formula & functional & calculated lower sheet's gap [eV] & calculated upper sheet's gap [eV] \\
\hline
PtSSe/ZrS2 bilayer & HSE06 with r2SCAN's spin-orbit shift & 1.981 & 2.111 \\
CdBr2/MoSe2 bilayer & HSE06 with r2SCAN's spin-orbit shift & 1.79 & 4.38 \\
MgI2 on PtSSe & HSE06 with r2SCAN's spin-orbit shift & 2.11 & 4.25 \\
BiOI/MoSi2N4 bilayer & HSE06 with r2SCAN's spin-orbit shift & 2.396 & 2.015 \\